Calculated properties

Within r2SCAN+U, tetragonal CaVF4 [No. 109] (at 300 kelvin) is found to have a phonon thermal conductivity along the a axis of 5.0 W m-1 K-1, a LTC along the b-axis of 5.0 W m-1 K-1 and a lattice thermal conductivity along [001] of 7.2 W m-1 K-1.
orthorhombic Rb2SnAs2 [No. 72] (at 300 kelvin) was studied in r2SCAN+rVV10, where its phonon thermal conductivity along the a axis equals 0.68 W m-1 K-1, its LTC along the b-axis equals 0.58 W m-1 K-1 and its lattice thermal conductivity along [001] equals 1.4 W m-1 K-1.
Within r2SCAN+U, monoclinic CuNiF4 [No. 14] (at 300 kelvin) is found to have a lattice thermal conductivity of 6.3 W m-1 K-1, a monoisotopic lattice thermal conductivity of 6.3 W m-1 K-1, a lattice thermal conductivity at a grain size of 100 nm of 5.0 W m-1 K-1, a lattice thermal diffusivity αL of 2.0 mm²/s, a constant-volume heat capacity of 3.13 MJ/(m³ K) and a heat-capacity-weighted anharmonic linewidth-to-frequency ratio in percent of 2.4.
MnAsO4·H2O [C2/c] (at 300 K) was studied in r2SCAN+U, where its phonon thermal conductivity along the a axis equals 6.8 W m-1 K-1, its LTC along the b-axis equals 7.3 W m-1 K-1 and its lattice thermal conductivity along [001] equals 5.5 W m-1 K-1.